Calculated properties

Within r²SCAN, SrNi2B2 (space group Cmcm) is found to have a colour CIELAB (L*) of 71, a colour CIELAB (a*) of -6, a colour CIELAB (b*) of 1 and a colour CIELAB (C*) of 6.
Within r²SCAN, AuPd8Y3 (space group R3m) is found to have a colour CIELAB (L*) of 79, a colour CIELAB (a*) of -2, a colour CIELAB (b*) of -1 and a colour CIELAB (C*) of 2.
Within r²SCAN, HfP4Y2Zr (space group P2/m) is found to have a colour CIELAB (L*) of 64, a colour CIELAB (a*) of -1, a colour CIELAB (b*) of -7 and a colour CIELAB (C*) of 8.
Cu2GeTa (space group P4/mmm) was studied in r²SCAN, where its colour CIELAB (L*) equals 74, its colour CIELAB (a*) equals -2, its colour CIELAB (b*) equals 0.00 and its colour CIELAB (C*) equals 2.
Mn23Th6 (space group Fm-3m) was studied in r²SCAN, where its colour CIELAB (L*) equals 82, its colour CIELAB (a*) equals -1, its colour CIELAB (b*) equals 6 and its colour CIELAB (C*) equals 6.
Within r²SCAN, Ag2Al3Ba (space group C2/m) is found to have a colour CIELAB (L*) of 83, a colour CIELAB (a*) of 2, a colour CIELAB (b*) of -1 and a colour CIELAB (C*) of 2.
Fe2Zn3Zr3 (space group P-62m) was studied in r²SCAN, where its colour CIELAB (L*) equals 79, its colour CIELAB (a*) equals 2, its colour CIELAB (b*) equals -1 and its colour CIELAB (C*) equals 3.
Within r²SCAN, Al3Nb3Ti2 (space group Pmmm) is found to have a colour CIELAB (L*) of 79, a colour CIELAB (a*) of 1, a colour CIELAB (b*) of 1 and a colour CIELAB (C*) of 2.
Within r²SCAN, CuMn3Ti4 (space group Pmmm) is found to have a colour CIELAB (L*) of 73, a colour CIELAB (a*) of 2, a colour CIELAB (b*) of 4 and a colour CIELAB (C*) of 4.
Al2Zn7 (space group P-31m) was studied in r²SCAN, where its colour CIELAB (L*) equals 92, its colour CIELAB (a*) equals 6, its colour CIELAB (b*) equals 3 and its colour CIELAB (C*) equals 6.
Heusler Au2InTm (space group Fm-3m) was studied in r²SCAN, where its colour CIELAB (L*) equals 91, its colour CIELAB (a*) equals -4, its colour CIELAB (b*) equals 15 and its colour CIELAB (C*) equals 16.
Within r²SCAN, NiPt (space group R-3m) is found to have a colour CIELAB (L*) of 87, a colour CIELAB (a*) of 0.00, a colour CIELAB (b*) of 3 and a colour CIELAB (C*) of 3.
PtRuTa2 (space group P4/mmm) was studied in r²SCAN, where its colour CIELAB (L*) equals 79, its colour CIELAB (a*) equals -4, its colour CIELAB (b*) equals -2 and its colour CIELAB (C*) equals 4.
Mo2Nb (space group Fmmm) was studied in r²SCAN, where its colour CIELAB (L*) equals 82, its colour CIELAB (a*) equals -1, its colour CIELAB (b*) equals 1 and its colour CIELAB (C*) equals 2.
Within r²SCAN, Ca2NiCuP2 (space group P-6m2) is found to have a colour CIELAB (L*) of 66, a colour CIELAB (a*) of 0.00, a colour CIELAB (b*) of 3 and a colour CIELAB (C*) of 3.
Within r²SCAN, CaLa2Pd2 (space group P4/mbm) is found to have a colour CIELAB (L*) of 77, a colour CIELAB (a*) of -2, a colour CIELAB (b*) of 7 and a colour CIELAB (C*) of 7.
Within r²SCAN, AlGaTa2 (space group Cmcm) is found to have a colour CIELAB (L*) of 77, a colour CIELAB (a*) of 2, a colour CIELAB (b*) of 2 and a colour CIELAB (C*) of 3.
CuGaNi2 (space group Fm-3m) was studied in r²SCAN, where its colour CIELAB (L*) equals 78, its colour CIELAB (a*) equals 0.00, its colour CIELAB (b*) equals 7 and its colour CIELAB (C*) equals 7.
Within r²SCAN, Ca2YPd2 (space group P4/mbm) is found to have a colour CIELAB (L*) of 76, a colour CIELAB (a*) of 4, a colour CIELAB (b*) of 6 and a colour CIELAB (C*) of 7.
Within r²SCAN, Sr2MgAu4In3 (space group P-4m2) is found to have a colour CIELAB (L*) of 86, a colour CIELAB (a*) of 1, a colour CIELAB (b*) of 3 and a colour CIELAB (C*) of 3.
La2GeSe (space group P4/mmm) was studied in r²SCAN+rVV10, where its colour CIELAB (L*) equals 63, its colour CIELAB (a*) equals -1, its colour CIELAB (b*) equals 2 and its colour CIELAB (C*) equals 2.
Au5Sr6 (space group Immm) was studied in r²SCAN, where its colour CIELAB (L*) equals 80, its colour CIELAB (a*) equals -3, its colour CIELAB (b*) equals 39 and its colour CIELAB (C*) equals 39.
Within r²SCAN, Pd3Sc5 (space group P63/mcm) is found to have a colour CIELAB (L*) of 78, a colour CIELAB (a*) of 0.00, a colour CIELAB (b*) of 12 and a colour CIELAB (C*) of 12.
Within r²SCAN, STi3 (space group I-4) is found to have a colour CIELAB (L*) of 80, a colour CIELAB (a*) of -1, a colour CIELAB (b*) of 4 and a colour CIELAB (C*) of 4.
Within r²SCAN, NiNpSi3 (space group I4mm) is found to have a colour CIELAB (L*) of 78, a colour CIELAB (a*) of 1, a colour CIELAB (b*) of 0.00 and a colour CIELAB (C*) of 1.
Within r²SCAN, HfNiPd (space group Amm2) is found to have a colour CIELAB (L*) of 75, a colour CIELAB (a*) of -1, a colour CIELAB (b*) of 2 and a colour CIELAB (C*) of 2.
Rh5Sc6Zn (space group Immm) was studied in r²SCAN, where its colour CIELAB (L*) equals 71, its colour CIELAB (a*) equals 8, its colour CIELAB (b*) equals 15 and its colour CIELAB (C*) equals 17.
Within r²SCAN, FeNi5Pd2 (space group I4/mmm) is found to have a colour CIELAB (L*) of 87, a colour CIELAB (a*) of 0.00, a colour CIELAB (b*) of 5 and a colour CIELAB (C*) of 5.
half-Heusler AsMnNi was studied in r²SCAN, where its colour CIELAB (L*) equals 68, its colour CIELAB (a*) equals 2, its colour CIELAB (b*) equals -5 and its colour CIELAB (C*) equals 6.
Within r²SCAN, La2Pd3SnZn4 (space group P-4m2) is found to have a colour CIELAB (L*) of 80, a colour CIELAB (a*) of -2, a colour CIELAB (b*) of 7 and a colour CIELAB (C*) of 7.
As4Ca3Pd2Rh2 (space group P-3m1) was studied in r²SCAN, where its colour CIELAB (L*) equals 74, its colour CIELAB (a*) equals -2, its colour CIELAB (b*) equals 2 and its colour CIELAB (C*) equals 3.
Within r²SCAN, Ag4CaGaIn2 (space group R-3m) is found to have a colour CIELAB (L*) of 87, a colour CIELAB (a*) of -1, a colour CIELAB (b*) of -2 and a colour CIELAB (C*) of 2.